With r2SCAN, we obtain for Co₂MnSe₄ in C2/m a shortest Co–Se distance of 2.38 Å and a shortest Mn–Se distance of 2.60 Å.